Compound; Space group; Method; Volume of the conventional unit cell [Å³]; Number of formula units Z
tetragonal Rh3Sn; I4/mmm, #139; GGA-PBE; 123.9; 2